DFT results

Task: estimate the HSE result for the (110) facet of AlGd3O6 [Cmc21, No. 36] (terminated by O over Gd, O and Al, from the bulk band edges).
Answer: surface ionization energy 5.97 eV